First-principles data

Formula; Symmetry; Functional; Remark; Result
AsSbSeTe2; #160; PBE+D3(BJ); -; unit-cell volume (hexagonal axes, 15 atoms) 412.8 Å³
Zr2Fe2Al; #71; SevenNet-l3i5 (machine-learned potential); -; unit-cell volume (10 atoms) 162.8 Å³
Rb3WO3F3; #146; DFT-r2SCAN; -; unit-cell volume (hexagonal axes, Z = 3) 571.1 Å³
Gd5Pb3; #193; r2SCAN+rVV10; -; "unit-cell volume 480.5 Å³; number of atoms in the cell 16; volume per atom 30.03 Å³"
YPdSi3; I4mm; DFT-r2SCAN; -; "unit-cell volume 172.4 Å³; number of formula units Z 2"
NbWS4; #187; rev-vdW-DF2; -; unit-cell volume (Z = 1) 111.4 Å³
MnPtFe6; P-6m2; DFT-PBEsol; doubtful; "unit-cell volume 85.97 Å³; number of formula units Z 1"
MgCu2-type LuAl2; -; DFT-PBE; -; unit-cell volume (Z = 8) 464.9 Å³